We ran r²SCAN on the yttrium nickel germanide YNi2Ge2 (space group No. 139) and found that its isochoric heat capacity C_V at T = 50 K is 35.0 J/(mol K), its isochoric heat capacity C_V at T = 100 K is 78.0 J/(mol K), its isochoric heat capacity C_V at T = 200 K is 109.0 J/(mol K), its isochoric heat capacity C_V at T = 298 K is 117.0 J/(mol K), its isochoric heat capacity C_V at T = 600 K is 123.0 J/(mol K) and its isochoric heat capacity C_V at T = 1000 K is 124.0 J/(mol K).
We ran r²SCAN on RuMgLaSrO6 (space group No. 7) and found that its isochoric heat capacity C_V at T = 50 K is 32 J/(mol K), its isochoric heat capacity C_V at T = 100 K is 85 J/(mol K), its isochoric heat capacity C_V at T = 200 K is 160 J/(mol K), its isochoric heat capacity C_V at T = 298 K is 197 J/(mol K), its isochoric heat capacity C_V at T = 600 K is 234 J/(mol K) and its isochoric heat capacity C_V at T = 1000 K is 243 J/(mol K).
We ran r²SCAN on CdBaAs2O7 (space group No. 2) and found that its isochoric heat capacity C_V at T = 50 K is 52 J/(mol K), its isochoric heat capacity C_V at T = 100 K is 108 J/(mol K), its isochoric heat capacity C_V at T = 200 K is 172 J/(mol K), its isochoric heat capacity C_V at T = 298 K is 208 J/(mol K), its isochoric heat capacity C_V at T = 600 K is 251 J/(mol K) and its isochoric heat capacity C_V at T = 1000 K is 265 J/(mol K).
We ran r2SCAN+rVV10 on the potassium tin selenide K2SnSe3 (space group No. 2) and found that its isochoric heat capacity C_V at T = 50 K is 74.4 J/(mol K), its isochoric heat capacity C_V at T = 100 K is 116.4 J/(mol K), its isochoric heat capacity C_V at T = 200 K is 139.2 J/(mol K), its isochoric heat capacity C_V at T = 298 K is 144.6 J/(mol K), its isochoric heat capacity C_V at T = 600 K is 148.2 J/(mol K) and its isochoric heat capacity C_V at T = 1000 K is 149.4 J/(mol K).